Simulation summary

| formula | space group | theory | Sc 3d PDOS at E_F (states/eV/Sc atom) | Hf 5d PDOS at E_F (states/eV/Hf atom) | P 3p PDOS at E_F (states/eV/P atom) |
|---|---|---|---|---|---|
| ScHf₂P | Cmcm | DFT-r2SCAN | 0.55 | 0.61 | 0.052 |